Simulation summary

When barium magnesium niobate (P-3m1) is calculated with revPBE, the ΔEf is -2.76 eV atom⁻¹.
When Ta3Nb3Mo2WMn3 (Imm2) is calculated with DFT (LDA) (remark: doubtful: it includes the strain energy of another functional's geometry), the ΔEf is -0.09 eV atom⁻¹.
We ran r2SCAN+rVV10 on K3PrDy2Te6 (C2/m) and found that its ΔEf is -1.66 eV atom⁻¹.
We ran DFT-r2SCAN on La3Si3Sb (P-1) and found that its ΔEf is -0.92 eV atom⁻¹.